DFT results

1. ScSb (100)/monoclinic Ga2O3 (100) junction: r²SCAN+rVV10 shortest interatomic distance across the interface 2.35 Å, interface dipole 0.26 eV
2. Zn3P2 (001)/InP (100) junction: r²SCAN+rVV10 shortest interatomic distance across the interface 2.17 Å
3. AuSn (10-10)/LaCuO2 (11-20) junction: r²SCAN+rVV10 shortest interatomic distance across the interface 2.16 Å, interface dipole 1.45 eV
4. SiO2 (100) (P41212)/InGaAs2 (100) [zincblende (110)] junction: r²SCAN+rVV10 shortest interatomic distance across the interface 1.82 Å
5. LaPd3 (100)/MnTe (10-10) junction: r²SCAN+rVV10 shortest interatomic distance across the interface 2.61 Å, interface dipole -0.29 eV
6. P63/mmc Ti3SiC2(0001) on Pn-3m Cu2O(111): r²SCAN+rVV10 shortest interatomic distance across the interface 1.98 Å, interface dipole 0.45 eV
7. P6/mmm HfB2(10-11) on P63/mmc WSe2(0001): r²SCAN+rVV10 shortest interatomic distance across the interface 2.84 Å, interface dipole 0.176 eV
8. Al (100)/In6WO12 (11-20) junction, lattice match 2: r²SCAN+rVV10 shortest interatomic distance across the interface 1.75 Å, interface dipole 1.10 eV
9. P42/mnm TaO2(100) on P-3m1 ZrS2(0001): r²SCAN+rVV10 shortest interatomic distance across the interface 2.90 Å, interface dipole -0.71 eV
10. Pm-3m CoGa(110) on R-3m BaSiF6(11-20): r²SCAN+rVV10 shortest interatomic distance across the interface 2.44 Å, interface dipole 0.69 eV
11. Fm-3m NaCl(100) on Fd-3m Si(100), fit 2: r²SCAN+rVV10 shortest interatomic distance across the interface 2.28 Å, interface dipole -1.33 eV
12. Fe (110)/CaO (100) junction, lattice match 2: r²SCAN+rVV10 shortest interatomic distance across the interface 1.90 Å, interface dipole 2.43 eV
13. ThN (100)/B (10-11) junction: r²SCAN+rVV10 shortest interatomic distance across the interface 2.55 Å, interface dipole -2.57 eV
14. Nb (111)/trigonal La2O3 (0001) junction: r²SCAN+rVV10 shortest interatomic distance across the interface 2.09 Å, interface dipole 1.37 eV
15. Pt6Si5 (001)/LiCl (100) junction: r²SCAN+rVV10 shortest interatomic distance across the interface 2.45 Å, interface dipole 1.37 eV
16. Ba2In2O5 (100)/tetragonal GeO2 (110) junction: r²SCAN+rVV10 shortest interatomic distance across the interface 1.79 Å
17. ZnGa2O4 (100)/ZnCr2O4 (100) junction: r²SCAN+rVV10 shortest interatomic distance across the interface 1.96 Å, interface dipole 0.337 eV
18. α-W (110)/ZnF2 (100) junction, lattice match 2: r²SCAN+rVV10 shortest interatomic distance across the interface 2.12 Å, interface dipole -0.641 eV
19. Fm-3m TiN(100) on Fm-3m CaO(100): r²SCAN+rVV10 shortest interatomic distance across the interface 2.12 Å, interface dipole 1.32 eV
20. Al (100)/ZrCl2 (0001) junction, lattice match 2: r²SCAN+rVV10 shortest interatomic distance across the interface 3.76 Å, interface dipole 0.286 eV
21. Ir (110)/trigonal La2O3 (0001) junction: r²SCAN+rVV10 shortest interatomic distance across the interface 2.06 Å, interface dipole 1.23 eV
22. CuS (0001)/SiSe2 (100) junction: r²SCAN+rVV10 shortest interatomic distance across the interface 2.60 Å
23. SiO2 (100) (P41212)/BaHI (001) junction, lattice match 2: r²SCAN+rVV10 shortest interatomic distance across the interface 2.46 Å
24. C2/m Pt3Si(11-1) on R-3 MgPSe3(0001): r²SCAN+rVV10 shortest interatomic distance across the interface 2.30 Å, interface dipole 0.20 eV